SnMgSb2 (No. 160) by r2SCAN+rVV10 => volume of the unit cell (hexagonal axes, 12 atoms) 411.4 Å³
TiFe3Bi3SrO12 (No. 146) by r2SCAN => volume of the unit cell (hexagonal axes) 749.1 Å³, number of formula units Z 3, volume per atom 12.49 Å³
WMg2TeO8 (No. 3) by r2SCAN => volume of the unit cell (Z = 1) 131.4 Å³, volume per atom 10.95 Å³
NaICl3 (No. 12) by r2SCAN+rVV10 => volume of the unit cell 525.8 Å³, number of formula units Z 4